DFT results

HSE06 run on bixbyite scandium oxide, defect pair of an O vacancy defect and a H interstitial defect (remark: shallow levels aren't counted) finished: highest stable charge = 3 e, lowest stable charge = -1 e
r2SCAN+D4 run on Mg2Zn3Te5 in I-4m2 finished: volume = 30.2 Å³ per atom